Computed values

| crystal | symmetry | system | theory | result |
|---|---|---|---|---|
| potassium lithium silver telluride K2LiAgTe2 | Ibam, No. 72 | - | HSE | computed least direct gap 2.40 eV; computed band gap with spin-orbit coupling 2.19 eV; computed least direct gap with spin-orbit coupling 2.19 eV |
| Li(NH3)B3H8 | Cc, No. 9 | n-type carriers | r²SCAN + spin-orbit coupling | Seebeck coefficient at 300 K (doping 1e+18 per cm³) -578 μV/K; Seebeck coefficient at 300 K (doping 1e+19 per cm³) -382 μV/K; Seebeck coefficient at 300 K (doping 1e+20 per cm³) -201 μV/K; Seebeck coefficient at 300 K (doping 1e+21 per cm³) -76 μV/K |